Np2Rh2In (space group P4/mbm), (100) surface, 3.7 Å film
functional: HISS
work function φ: 2.96 eV

CaPtAl6 (101) (space group P4/mmm)
functional: r2SCAN
work function φ: 3.70 eV

La6Ge2Te3Se (11-2) (space group C2/m), La6Ge2Te3Se-terminated, with La6Ge2Te3Se beneath
functional: r2SCAN+rVV10
work function φ: 3.01 eV

Ta6Zn7 (0001) (space group R-3m), terminated by 3 Zn, with Ta beneath
functional: r2SCAN
work function φ: 4.93 eV

MgNi2Sn2 (space group Pmmn), (113) surface, no spin
functional: r2SCAN
work function φ: 4.32 eV

tetragonal pentavanadium trisilicide (110), terminated by 2 Si, with 2 V beneath
functional: r2SCAN
work function φ: 4.80 eV

Mo13O33 (20-1) (space group C2)
functional: r2SCAN
work function φ: 5.28 eV

CuAgAl (103) (space group P2/m)
functional: r2SCAN
work function φ: 4.36 eV

Mo2SeTe3 (space group Pm), nanosheet, 2-layer
functional: HSE06+D3(BJ)
remark: doubtful
work function φ: 4.48 eV

CaLaCo4P4 (space group P4/mmm), (101) surface, 14.2 Å film
functional: r2SCAN
work function φ: 4.55 eV

LaAuGa (101) (space group Imm2), terminated by 2 Au, with 2 Ga beneath
functional: r2SCAN
work function φ: 4.26 eV

AgSn2Te3 (01-13) (space group P-3m1)
functional: r2SCAN
work function φ: 4.80 eV

LaPd2Ga2 (space group P4/nmm), (100) surface, ending in LaPd2Ga2 over LaPd2Ga2
functional: r2SCAN
work function φ: 3.91 eV

Sc8RuAg2 (201) (space group C2/m)
functional: r2SCAN
work function φ: 2.83 eV

CaMgYZn (110) (space group F-43m), t_film = 7.8 Å
functional: r2SCAN+SOC
work function φ: 3.40 eV

molybdenum hemicarbide (10-10) (space group P-31m), t_film = 13.5 Å
functional: PBEsol
work function φ: 4.43 eV
lab value: Mo2C (phase not stated): work function 4.74 eV

Pt5Ni4 (001) (space group C2/m), t_film = 7.6 Å
functional: vdW-DF
work function φ: 4.54 eV

SrIrIn2 (space group Cmcm), (010) surface
functional: r2SCAN
work function φ: 2.38 eV

NiTi2S4 (100) (space group C2/m), terminated by half a plane of Ni, with 2 S beneath
functional: r2SCAN
work function φ: 4.67 eV

Ag3Te (space group P63/mmc), (11-20) surface, 9.2 Å film
functional: HSE06
work function φ: 4.72 eV

BaAuNiSn2, (100) slab, around 9 Å in thickness, indices relative to the ordered structure's axes, outermost Sn exchanged for Ge
functional: r2SCAN
work function φ: 3.63 eV

MgZrZnGa (100) (space group Pmmm), ZnGa-terminated, with MgZr beneath
functional: r2SCAN
work function φ: 3.76 eV

UPtGe (001) (space group Imm2), terminated by half a plane of Pt, with U beneath
functional: r2SCAN
work function φ: 3.79 eV

Ca5Ag (110) (space group P4/mmm), t_film = 10.7 Å
functional: HSE06
work function φ: 2.82 eV